Calculated properties

F1 La1 Se1 in No. 166 by PET-MAD-S 1.6 (machine-learned potential) => polycrystalline shear modulus in the Voigt-Reuss-Hill approximation 23.13 GPa, Hill-averaged Young's modulus 59.20 GPa, C11 85.76 GPa, C12 22.97 GPa, C13 18.89 GPa, C33 112.0 GPa
As1 In4 P2 Sb1 in No. 111 by r2SCAN => polycrystalline shear modulus in the Voigt-Reuss-Hill approximation 29.07 GPa, Hill-averaged Young's modulus 74.75 GPa, C11 84.08 GPa, C12 45.25 GPa, C13 45.02 GPa
Ca1 Pb1 Te2 in No. 123 by MACE-MPA-0 (machine-learned potential) => polycrystalline shear modulus in the Voigt-Reuss-Hill approximation 21.44 GPa, Hill-averaged Young's modulus 53.87 GPa, C11 62.17 GPa, C12 33.35 GPa, C13 14.28 GPa, C33 83.52 GPa
Pd3 Si4 in No. 166 by PET-MAD-S 1.6 (machine-learned potential) => polycrystalline shear modulus in the Voigt-Reuss-Hill approximation 49.34 GPa, Hill-averaged Young's modulus 132.8 GPa, C11 191.3 GPa, C12 113.3 GPa, C13 114.9 GPa, C33 232.7 GPa
F6 Sc1 Y1 in No. 225 by PBEsol => polycrystalline shear modulus in the Voigt-Reuss-Hill approximation 35.32 GPa, Hill-averaged Young's modulus 93.19 GPa, C11 227.5 GPa, C12 15.20 GPa, C44 13.17 GPa
Pd2 Pt1 Ti1 in No. 123 by MACE-MPA-0 (machine-learned potential) => polycrystalline shear modulus in the Voigt-Reuss-Hill approximation 97.56 GPa, Hill-averaged Young's modulus 253.0 GPa, C11 315.7 GPa, C12 160.2 GPa, C13 154.8 GPa, C33 294.9 GPa
Ca1 Hf2 Pt3 in No. 123 by PET-OMat-S (machine-learned potential) => polycrystalline shear modulus in the Voigt-Reuss-Hill approximation 37.03 GPa, Hill-averaged Young's modulus 100.7 GPa, C11 156.9 GPa, C12 109.0 GPa, C13 86.07 GPa, C33 195.4 GPa
Bi1 Cu1 Sn1 in No. 70 by PET-OMat-S (machine-learned potential) => polycrystalline shear modulus in the Voigt-Reuss-Hill approximation 9.38 GPa, Hill-averaged Young's modulus 26.70 GPa, ν_VRH 0.423, speed of sound (longitudinal, polycrystalline) 2.746 km s⁻¹, transverse elastic wave velocity in the polycrystal 1.005 km s⁻¹, Debye temperature derived from elastic moduli 119.0 K